Formula, Space group, Method, ω_p [eV], Fermi velocity v_F (rms) [×10⁵ m/s], Interconnect figure of merit ρλ [×10⁻¹⁶ Ω m²], Lowest free-carrier plasma energy [eV], Maximum plasma energy ħω_p [eV], Electrical resistivity times electron mean free path (ρ·λ) for transport along the best axis [×10⁻¹⁶ Ω m²]
tetragonal MgHf2Ti, "P4/mmm, no. 123", r2SCAN meta-GGA, 3.42, 3.14, 14.8, 2.81, 3.69, 12.7
Y3Rh9Sn3P2, P-62m, r2SCAN meta-GGA, 3.20, 3.94, 23.0, 1.68, 5.00, 10.2